Computed values

With r²SCAN, we obtain for monoclinic cobalt monogermanide (at 600 K) (remark: metallic, and in good metals electrons carry most of the heat; by r2SCAN, their part is 49 W/(m K) at 300 K; the lattice part leaves out scattering by electrons, so may be too high) a lattice thermal conductivity of 2.4 W/(m·K), a lattice thermal conductivity κl in the absence of isotopic disorder of 2.4 W/(m·K), a lattice thermal conductivity at a grain size of 100 nm of 2.1 W/(m·K), a lattice heat diffusivity of 0.78 mm²/s, an isochoric heat capacity per unit volume of 3.13 MJ/(m³ K) and a mode-heat-capacity-weighted average anharmonic linewidth as a percentage of frequency of 4.6.
Calculations on GeNb2O6 (space group No. 9) (at 300 K) with r²SCAN yield a lattice thermal conductivity of 4.3 W/(m·K), a lattice thermal conductivity κl in the absence of isotopic disorder of 4.3 W/(m·K), a lattice thermal conductivity at a grain size of 100 nm of 3.0 W/(m·K), a lattice heat diffusivity of 1.7 mm²/s, an isochoric heat capacity per unit volume of 2.51 MJ/(m³ K) and a mode-heat-capacity-weighted average anharmonic linewidth as a percentage of frequency of 2.6.
With r2SCAN+rVV10, we obtain for Ga4SnSb2Se (space group No. 121) (at 600 K) a lattice thermal conductivity of 4.9 W/(m·K), a lattice thermal conductivity κl in the absence of isotopic disorder of 4.9 W/(m·K), a lattice thermal conductivity at a grain size of 100 nm of 2.8 W/(m·K), a lattice heat diffusivity of 3.3 mm²/s, an isochoric heat capacity per unit volume of 1.49 MJ/(m³ K) and a mode-heat-capacity-weighted average anharmonic linewidth as a percentage of frequency of 2.0.
Calculations on Zr2FePdBi2 (space group No. 122) (at 600 K) with r²SCAN yield a lattice thermal conductivity of 3.2 W/(m·K), a lattice thermal conductivity κl in the absence of isotopic disorder of 3.2 W/(m·K), a lattice thermal conductivity at a grain size of 100 nm of 2.3 W/(m·K), a lattice heat diffusivity of 1.7 mm²/s, an isochoric heat capacity per unit volume of 1.93 MJ/(m³ K) and a mode-heat-capacity-weighted average anharmonic linewidth as a percentage of frequency of 1.5.